First-principles data

- monoclinic MoWPt₄NiSi₅ (space group Pm): SevenNet-l3i5 (machine-learned potential) unit-cell volume (Z = 1) 178.2 Å³, volume per atom 14.85 Å³